K6LiCu3Si2As6 [R32] by r²SCAN with independent particles and HSE06's gap, where absorption reaches 1 per μm (remark: by direct transitions alone, 0.06 eV above the indirect gap) -> optical absorption edge taken at α = 1 μm⁻¹ 0.77 eV
MgP8Te [P21/m] by r²SCAN+rVV10 with independent particles and HSE06's gap, where absorption reaches 1 per μm -> optical absorption edge taken at α = 1 μm⁻¹ 0.89 eV
Zn2SnS2Cl4 [P-4m2], gap: HSE06, wavelength: 299, thickness: 500 by r²SCAN+rVV10 with independent particles and HSE06's gap, where absorption reaches 1 per μm (remark: by direct transitions alone, 0.26 eV above the indirect gap) -> optical absorption edge taken at α = 1 μm⁻¹ 2.99 eV